DFT results

compound  space group  functional  result
Ta₂TiGe  Cmcm, No. 63  GGA-PBEsol  volume of the conventional unit cell 260.3 Å³; number of formula units Z 4; volume per atom 16.27 Å³
Fe₂Co₂Pt  R3m, No. 160  GGA-PBEsol  volume of the conventional unit cell (hexagonal axes) 180.4 Å³; number of formula units Z 3
La₆SnSe₅  C2/m, No. 12  r2SCAN+rVV10  volume of the conventional unit cell (24 atoms) 705.4 Å³
TiP₂S₆  R3, No. 146  HSE06+D3  volume of the conventional unit cell (hexagonal axes) 613.7 Å³; number of formula units Z 3
AgBiP₂Se₆  R3̄, No. 148  MS2  volume of the conventional unit cell (hexagonal axes, Z = 6) 1631 Å³; volume per atom 27.18 Å³
Na₂SiO₃ (sodium metasilicate)  Cmc2₁, No. 36  PET-MAD-S 1.6 (machine-learned potential)  volume of the conventional unit cell 305.3 Å³; number of formula units Z 4; volume per atom 12.72 Å³
Cu₃VS₃Te  R3m, No. 160  LDA  volume of the conventional unit cell (hexagonal axes, Z = 3) 463.1 Å³
BaZr(AsO₄)₂  P3̄m1, No. 164  r²SCAN  volume of the conventional unit cell 196.2 Å³; number of atoms in the cell 12; volume per atom 16.35 Å³
MnV2O6  C2/m  MACE-MPA-0 (machine-learned potential)  volume of the conventional unit cell 261.4 Å³; number of formula units Z 2
CaCdMnO₄  I4mm, No. 107  SevenNet-l3i5 (machine-learned potential)  volume of the conventional unit cell 168.5 Å³; number of formula units Z 2; volume per atom 12.04 Å³
GaSbCl3I3  P3  PBE+D3(BJ)  volume of the conventional unit cell 263.9 Å³; number of formula units Z 1
PtAgBr6  C2/m  optB88-vdW  volume of the conventional unit cell 441.6 Å³; number of atoms in the cell 16
Nb₃Mo₄  R3m, No. 160  r²SCAN  volume of the conventional unit cell (hexagonal axes) 347.0 Å³; number of atoms in the cell 21
Co4Au5In  P4/mmm  MACE-MPA-0 (machine-learned potential)  volume of the conventional unit cell (Z = 1) 157.6 Å³
ScMnB₄  Cmmm, No. 65  r²SCAN  volume of the conventional unit cell 211.0 Å³; number of atoms in the cell 24
HfZr2SiC4  P3m1  GGA-PBEsol  volume of the conventional unit cell (8 atoms) 116.4 Å³